CsKNaSb (space group P-3m1) by r²SCAN+rVV10 → isochoric heat capacity (50 K) 60.4 J/(mol K), isochoric heat capacity (100 K) 86.0 J/(mol K), isochoric heat capacity (200 K) 96.0 J/(mol K), isochoric heat capacity (298 K) 98.0 J/(mol K), isochoric heat capacity (600 K) 99.2 J/(mol K), isochoric heat capacity (1000 K) 99.6 J/(mol K)
orthorhombic TaAgRb2S4 (space group Fddd) by r²SCAN+rVV10 → isochoric heat capacity (50 K) 86.4 J/(mol K), isochoric heat capacity (100 K) 132.8 J/(mol K), isochoric heat capacity (200 K) 171.2 J/(mol K), isochoric heat capacity (298 K) 184.8 J/(mol K), isochoric heat capacity (600 K) 195.2 J/(mol K), isochoric heat capacity (1000 K) 198.4 J/(mol K)
rock salt CaTe by r²SCAN+rVV10 → isochoric heat capacity (50 K) 20.8 J/(mol K), isochoric heat capacity (100 K) 37.6 J/(mol K), isochoric heat capacity (200 K) 46.2 J/(mol K), isochoric heat capacity (298 K) 48.2 J/(mol K), isochoric heat capacity (600 K) 49.4 J/(mol K), isochoric heat capacity (1000 K) 49.8 J/(mol K)
pirquitasite (SnZnAg2S4) (space group I-4) by r²SCAN → isochoric heat capacity (50 K) 71.2 J/(mol K), isochoric heat capacity (100 K) 120.8 J/(mol K), isochoric heat capacity (200 K) 168.8 J/(mol K), isochoric heat capacity (298 K) 184.0 J/(mol K), isochoric heat capacity (600 K) 195.2 J/(mol K), isochoric heat capacity (1000 K) 198.4 J/(mol K)
trigonal CoMgCaF6 (space group P-31c) by r²SCAN+U → isochoric heat capacity (50 K) 27.9 J/(mol K), isochoric heat capacity (100 K) 83.7 J/(mol K), isochoric heat capacity (200 K) 159.3 J/(mol K), isochoric heat capacity (298 K) 189.9 J/(mol K), isochoric heat capacity (600 K) 215.1 J/(mol K), isochoric heat capacity (1000 K) 220.5 J/(mol K)
terlinguaite (Hg2OCl) by r²SCAN → isochoric heat capacity (50 K) 43.2 J/(mol K), isochoric heat capacity (100 K) 66.0 J/(mol K), isochoric heat capacity (200 K) 84.4 J/(mol K), isochoric heat capacity (298 K) 91.2 J/(mol K), isochoric heat capacity (600 K) 97.2 J/(mol K), isochoric heat capacity (1000 K) 98.8 J/(mol K)
Cs3ZnCl5 (space group I4/mcm) by r²SCAN+rVV10 → isochoric heat capacity (50 K) 123.3 J/(mol K), isochoric heat capacity (100 K) 177.3 J/(mol K), isochoric heat capacity (200 K) 207.9 J/(mol K), isochoric heat capacity (298 K) 216.9 J/(mol K), isochoric heat capacity (600 K) 222.3 J/(mol K), isochoric heat capacity (1000 K) 224.1 J/(mol K)
9R-MnBaO3 by r²SCAN+U → isochoric heat capacity (50 K) 17.5 J/(mol K), isochoric heat capacity (100 K) 41.5 J/(mol K), isochoric heat capacity (200 K) 78.0 J/(mol K), isochoric heat capacity (298 K) 97.5 J/(mol K), isochoric heat capacity (600 K) 116.5 J/(mol K), isochoric heat capacity (1000 K) 121.5 J/(mol K)
rhombohedral MnMgN2 (space group R-3m) by r²SCAN → isochoric heat capacity (50 K) 2.4 J/(mol K), isochoric heat capacity (100 K) 16.4 J/(mol K), isochoric heat capacity (200 K) 50.0 J/(mol K), isochoric heat capacity (298 K) 70.0 J/(mol K), isochoric heat capacity (600 K) 90.8 J/(mol K), isochoric heat capacity (1000 K) 96.4 J/(mol K)
monoclinic MnMg3S4 (space group P2/c) by r²SCAN → isochoric heat capacity (50 K) 29.6 J/(mol K), isochoric heat capacity (100 K) 99.2 J/(mol K), isochoric heat capacity (200 K) 163.2 J/(mol K), isochoric heat capacity (298 K) 181.6 J/(mol K), isochoric heat capacity (600 K) 195.2 J/(mol K), isochoric heat capacity (1000 K) 197.6 J/(mol K)
monoclinic NH4LiPO3F (space group P21/c) by r²SCAN+rVV10 → isochoric heat capacity (50 K) 23 J/(mol K), isochoric heat capacity (100 K) 56 J/(mol K), isochoric heat capacity (200 K) 108 J/(mol K), isochoric heat capacity (298 K) 140 J/(mol K), isochoric heat capacity (600 K) 191 J/(mol K), isochoric heat capacity (1000 K) 224 J/(mol K)
rhombohedral YCrB2O6 (space group R-3) by r²SCAN+U → isochoric heat capacity (50 K) 16 J/(mol K), isochoric heat capacity (100 K) 54 J/(mol K), isochoric heat capacity (200 K) 116 J/(mol K), isochoric heat capacity (298 K) 155 J/(mol K), isochoric heat capacity (600 K) 210 J/(mol K), isochoric heat capacity (1000 K) 233 J/(mol K)
monoclinic MgCuLaS3 (space group P21/m) by r²SCAN → isochoric heat capacity (50 K) 36.0 J/(mol K), isochoric heat capacity (100 K) 85.8 J/(mol K), isochoric heat capacity (200 K) 126.6 J/(mol K), isochoric heat capacity (298 K) 138.6 J/(mol K), isochoric heat capacity (600 K) 147.0 J/(mol K), isochoric heat capacity (1000 K) 148.8 J/(mol K)
trigonal GaLaTeO6 (space group P-31c) by r²SCAN → isochoric heat capacity (50 K) 27.9 J/(mol K), isochoric heat capacity (100 K) 68.4 J/(mol K), isochoric heat capacity (200 K) 131.4 J/(mol K), isochoric heat capacity (298 K) 168.3 J/(mol K), isochoric heat capacity (600 K) 207.0 J/(mol K), isochoric heat capacity (1000 K) 217.8 J/(mol K)
triclinic Pb2Se5 (space group P1) by r²SCAN+rVV10 → isochoric heat capacity (50 K) 100.8 J/(mol K), isochoric heat capacity (100 K) 143.5 J/(mol K), isochoric heat capacity (200 K) 164.5 J/(mol K), isochoric heat capacity (298 K) 170.1 J/(mol K), isochoric heat capacity (600 K) 173.6 J/(mol K), isochoric heat capacity (1000 K) 174.3 J/(mol K)
hexagonal CoCa6N5 (space group P63/mcm) by r²SCAN → isochoric heat capacity (50 K) 35 J/(mol K), isochoric heat capacity (100 K) 115 J/(mol K), isochoric heat capacity (200 K) 211 J/(mol K), isochoric heat capacity (298 K) 251 J/(mol K), isochoric heat capacity (600 K) 284 J/(mol K), isochoric heat capacity (1000 K) 294 J/(mol K)
tetragonal Ni2PrB2C (space group I4/mmm) by r²SCAN → isochoric heat capacity (50 K) 19.2 J/(mol K), isochoric heat capacity (100 K) 52.8 J/(mol K), isochoric heat capacity (200 K) 94.2 J/(mol K), isochoric heat capacity (298 K) 114.6 J/(mol K), isochoric heat capacity (600 K) 136.8 J/(mol K), isochoric heat capacity (1000 K) 144.6 J/(mol K)
monoclinic GaP3O9 (space group P21/c) by r²SCAN → isochoric heat capacity (50 K) 26 J/(mol K), isochoric heat capacity (100 K) 73 J/(mol K), isochoric heat capacity (200 K) 150 J/(mol K), isochoric heat capacity (298 K) 198 J/(mol K), isochoric heat capacity (600 K) 272 J/(mol K), isochoric heat capacity (1000 K) 302 J/(mol K)
orthorhombic HgYCsSe3 (space group Cmcm) by r²SCAN+rVV10 → isochoric heat capacity (50 K) 76.8 J/(mol K), isochoric heat capacity (100 K) 119.4 J/(mol K), isochoric heat capacity (200 K) 141.0 J/(mol K), isochoric heat capacity (298 K) 145.8 J/(mol K), isochoric heat capacity (600 K) 148.8 J/(mol K), isochoric heat capacity (1000 K) 149.4 J/(mol K)
orthorhombic CrCuGeS4 (space group Imma) by r²SCAN → isochoric heat capacity (50 K) 27.3 J/(mol K), isochoric heat capacity (100 K) 78.4 J/(mol K), isochoric heat capacity (200 K) 135.8 J/(mol K), isochoric heat capacity (298 K) 154.7 J/(mol K), isochoric heat capacity (600 K) 169.4 J/(mol K), isochoric heat capacity (1000 K) 172.9 J/(mol K)
tetragonal VFr2Cl6 (space group I4/mmm) by r²SCAN+U+rVV10 → isochoric heat capacity (50 K) 93.6 J/(mol K), isochoric heat capacity (100 K) 153.9 J/(mol K), isochoric heat capacity (200 K) 198.9 J/(mol K), isochoric heat capacity (298 K) 211.5 J/(mol K), isochoric heat capacity (600 K) 221.4 J/(mol K), isochoric heat capacity (1000 K) 223.2 J/(mol K)
tetragonal In2MgGeN4 (space group I-42m) by r²SCAN → isochoric heat capacity (50 K) 22.4 J/(mol K), isochoric heat capacity (100 K) 58.4 J/(mol K), isochoric heat capacity (200 K) 112.8 J/(mol K), isochoric heat capacity (298 K) 146.4 J/(mol K), isochoric heat capacity (600 K) 182.4 J/(mol K), isochoric heat capacity (1000 K) 192.8 J/(mol K)
AlSrLiF6 (LiSAF) by r²SCAN → isochoric heat capacity (50 K) 33.3 J/(mol K), isochoric heat capacity (100 K) 80.1 J/(mol K), isochoric heat capacity (200 K) 148.5 J/(mol K), isochoric heat capacity (298 K) 181.8 J/(mol K), isochoric heat capacity (600 K) 211.5 J/(mol K), isochoric heat capacity (1000 K) 219.6 J/(mol K)
tetragonal CdAg2GeS4 (space group I-42m) by r²SCAN → isochoric heat capacity (50 K) 72.0 J/(mol K), isochoric heat capacity (100 K) 120.0 J/(mol K), isochoric heat capacity (200 K) 168.0 J/(mol K), isochoric heat capacity (298 K) 183.2 J/(mol K), isochoric heat capacity (600 K) 195.2 J/(mol K), isochoric heat capacity (1000 K) 197.6 J/(mol K)